Simulation summary

amorphous Ga28Sb15Ge14Te43 was studied in r2SCAN+rVV10 (remark: a learned potential made the glass), where its density equals 5.523 g/cm³, its Young's modulus equals 35.049 GPa, its mean coordination equals 3.303, its mean bond length equals 2.683 Å and its formation energy equals -0.130 eV/atom.
Within r2SCAN meta-GGA, F9Rb5Th (Cmc2_1) is found to have a mean Bader basin volume (Rb) of 25.4 Å³, a mean Bader basin volume (Th) of 16.6 Å³ and a mean Bader basin volume (F) of 16.5 Å³.
filled skutterudite CeP12Ru4 was studied in r2SCAN meta-GGA, where its gap slope with pressure equals 7.3 meV/GPa, its theoretical gap slope with log volume equals -1.27 eV, its log moment slope with log volume equals 1.87 and its hydrostatic bulk modulus equals 174 GPa.
a trigonal ZrS2(0001)/cubic CaF2(111) stack was studied in r2SCAN+rVV10, where its work of separation equals 0.30 J/m², its shortest distance across equals 3.28 Å and its interface dipole equals -0.14 eV.